First-principles data

* Cd5SeS4 (space group I-4): an estimate of the branch point (r²SCAN) E_CNL − E_V 1.45 eV
* SiTe (space group Cmc21): an estimate of the branch point (r²SCAN+rVV10) E_CNL − E_V -0.15 eV
* tellurium trioxide (TeO3) (space group P321): an estimate of the branch point (r²SCAN+rVV10) E_CNL − E_V 3.02 eV